DFT results

## Nb3Ca13Si8O36 in P1, No. 1
r2SCAN shifted to the HSE06 gap results
589 nm refractive index along an indicatrix axis inclined at 40° to b: 1.65
589 nm refractive index for polarization 18° off the c-axis: 1.76
refractive index at 589 nm in a direction 35° from the a axis: 1.79

## MnMgGeO4 in Imma, No. 74
r2SCAN+U shifted to the HSE06 gap results
RI at 589 nm (along a): 1.88
refractive index for 589 nm light polarised parallel to the b-axis: 1.91
refractive index for 589 nm light polarised parallel to the c-axis: 1.89

## Ca3Cu3P4O16 in P2_1/c, No. 14
r2SCAN shifted to the HSE06 gap results
refractive index at 589 nm in a direction 12° from the a axis: 1.66
refractive index for 589 nm light polarised parallel to the b-axis: 1.72
589 nm refractive index for polarization 16° off the c-axis: 1.76

## RuAgF7 in P2_1/c, No. 14
r2SCAN+rVV10 shifted to the HSE06 gap results
589 nm refractive index for polarization 42° off the c-axis: 1.81
refractive index at 589 nm in a direction 19° from the a axis: 2.24
refractive index for 589 nm light polarised parallel to the b-axis: 2.56

## ZnCaOSe in Cmc2_1, No. 36
r2SCAN shifted to the HSE06 gap results
RI at 589 nm (along a): 2.33
refractive index for 589 nm light polarised parallel to the b-axis: 2.20
refractive index for 589 nm light polarised parallel to the c-axis: 2.19

## MoLiNaBr6 in P-31c, No. 163
r2SCAN+U+rVV10 shifted to the HSE06 gap results
n(E ⊥ c) at 589 nm: 1.93
refractive index for 589 nm light polarised parallel to the c-axis: 2.00

## SnNaKF6 in Pna2_1, No. 33
r2SCAN shifted to the HSE06 gap results
RI at 589 nm (along a): 1.39
refractive index for 589 nm light polarised parallel to the b-axis: 1.39
refractive index for 589 nm light polarised parallel to the c-axis: 1.38

## PuCa2Br6 in R-3, No. 148
r2SCAN+rVV10 shifted to the HSE06 gap results
n(E ⊥ c) at 589 nm: 1.77
refractive index for 589 nm light polarised parallel to the c-axis: 1.41

## BaAgIrF6 in P312
r2SCAN shifted to the HSE06 gap results
n(E ⊥ c) at 589 nm: 1.60
refractive index for 589 nm light polarised parallel to the c-axis: 1.58

## CH4N8O4 in Pc, No. 7
r2SCAN+rVV10 shifted to the HSE06 gap results
refractive index for 589 nm light polarised parallel to the b-axis: 1.73
refractive index at 589 nm in a direction 14° from the a axis: 1.75
589 nm refractive index for polarization 15° off the c-axis: 1.89

## FeCaB14 in Imma, No. 74
r2SCAN shifted to the HSE06 gap results
RI at 589 nm (along a): 3.96
refractive index for 589 nm light polarised parallel to the b-axis: 4.56
refractive index for 589 nm light polarised parallel to the c-axis: 3.72

## NpPtPbO6 in P-31c, No. 163
r2SCAN shifted to the HSE06 gap results
n(E ⊥ c) at 589 nm: 2.67
refractive index for 589 nm light polarised parallel to the c-axis: 2.47

## CuRbF5 in P4/mmm, No. 123
r2SCAN shifted to the HSE06 gap results
n(E ⊥ c) at 589 nm: 1.84
refractive index for 589 nm light polarised parallel to the c-axis: 3.89

## Rb3HS in P-1, No. 2
r2SCAN+rVV10 shifted to the HSE06 gap results
589 nm refractive index along an indicatrix axis inclined at 30° to b: 1.80
refractive index at 589 nm in a direction 46° from the a axis: 1.81
589 nm refractive index for polarization 31° off the c-axis: 1.82

## Zn3LaN3 in P6_3/mmc, No. 194
r2SCAN shifted to the HSE06 gap results
n(E ⊥ c) at 589 nm: 2.93
refractive index for 589 nm light polarised parallel to the c-axis: 2.79

## MnTl2RbCl5 in I4/mcm, No. 140
r2SCAN+U+rVV10 shifted to the HSE06 gap results
n(E ⊥ c) at 589 nm: 1.99
refractive index for 589 nm light polarised parallel to the c-axis: 1.95

## Ag3AsF6Cl2 in C2/m, No. 12
r2SCAN shifted to the HSE06 gap results
refractive index at 589 nm in a direction 41° from the a axis: 1.69
refractive index for 589 nm light polarised parallel to the b-axis: 1.73
589 nm refractive index for polarization 46° off the c-axis: 1.77

## SrSn2Te3 in P-3m1
r2SCAN+rVV10 shifted to the HSE06 gap results
n(E ⊥ c) at 589 nm: 5.74
refractive index for 589 nm light polarised parallel to the c-axis: 5.16

## CrO2H in Pmn2_1, No. 31
r2SCAN+U shifted to the HSE06 gap results
RI at 589 nm (along a): 2.12
refractive index for 589 nm light polarised parallel to the b-axis: 2.13
refractive index for 589 nm light polarised parallel to the c-axis: 2.13
measured: CrO2H (phase not stated): refractive index 2.155 (at 589 nm, in the basal plane), refractive index 1.975 (at 589 nm, along c)

## CsBiGeCl6 in P312
r2SCAN shifted to the HSE06 gap + spin-orbit coupling results
n(E ⊥ c) at 589 nm: 1.99
refractive index for 589 nm light polarised parallel to the c-axis: 1.96

## (NH4)2Co(H2P2O7)2·2H2O in P-1, No. 2
r2SCAN+U+rVV10 shifted to the HSE06 gap results
refractive index at 589 nm in a direction 38° from the a axis: 1.54
589 nm refractive index along an indicatrix axis inclined at 42° to b: 1.55
589 nm refractive index for polarization 18° off the c-axis: 1.58

## K2Ge3Te5 in C2/m, No. 12
r2SCAN shifted to the HSE06 gap + spin-orbit coupling results
589 nm refractive index for polarization 15° off the c-axis: 2.64
refractive index at 589 nm in a direction 47° from the a axis: 3.23
refractive index for 589 nm light polarised parallel to the b-axis: 3.40

## ordered Cu2Cd0.5Zn0.5SnS4 in P-42m, No. 111
r2SCAN shifted to the HSE06 gap results
n(E ⊥ c) at 589 nm: 2.98
refractive index for 589 nm light polarised parallel to the c-axis: 3.15

## trigonal Cs3Sb2Cl9 in P-3m1, No. 164
r2SCAN+rVV10 shifted to the HSE06 gap results
n(E ⊥ c) at 589 nm: 2.13
refractive index for 589 nm light polarised parallel to the c-axis: 2.11